Simulation summary

| Formula | Space group | Functional | Remark | Result |
|---|---|---|---|---|
| RbScO$_{2}$ | I$\bar{4}$2d, No. 122 | GGA-PBEsol | - | unit cell volume 300.1 Å³; number of formula units Z 4 |
| NaLaTi$_{2}$S$_{6}$ | Amm2, No. 38 | MACE-MPA-0 (machine-learned potential) | - | unit cell volume (20 atoms) 434.8 Å³ |
| ThRu$_{2}$Si$_{2}$ | I4/mmm, No. 139 | rev-vdW-DF2 | - | unit cell volume (10 atoms) 172.3 Å³; volume per atom 17.23 Å³ |
| Y$_{3}$CuO$_{6}$ | P2/m, No. 10 | r²SCAN | - | unit cell volume 126.3 Å³; number of atoms in the cell 10; volume per atom 12.63 Å³ |
| TiMnFePt | F-43m | r²SCAN | doubtful | unit cell volume 224.9 Å³; number of atoms in the cell 16; volume per atom 14.06 Å³ |
| ScZn$_{2}$Si | P4/mmm, No. 123 | r²SCAN | - | unit cell volume 62.69 Å³; number of formula units Z 1 |
| LaRhPdGa$_{2}$ | P4/nmm, No. 129 | PET-OMat-S (machine-learned potential) | - | unit cell volume 196.1 Å³; number of formula units Z 2; volume per atom 19.61 Å³ |
| Re$_{4}$S$_{3}$Se$_{4}$Te | Cm, No. 8 | r²SCAN+D3(BJ) | - | unit cell volume 478.6 Å³; number of formula units Z 2; volume per atom 19.94 Å³ |
| AmCl$_{5}$ | P$\bar{1}$, No. 2 | r²SCAN+rVV10 | - | unit cell volume 160.3 Å³; number of formula units Z 1 |
| SnSiO$_{4}$ | Cmmm, No. 65 | OFR2 | - | unit cell volume 119.3 Å³; number of formula units Z 2; volume per atom 9.942 Å³ |
| Ni$_{4}$Pd$_{3}$ | I4/mmm, No. 139 | GGA-PBEsol | - | unit cell volume 172.0 Å³; number of formula units Z 2 |
| ordered Cs$_{0.5}$Rb$_{1.5}$GeCl$_{3}$Br | Amm2, No. 38 | GAM | - | unit cell volume (28 atoms) 990.6 Å³; volume per atom 35.38 Å³ |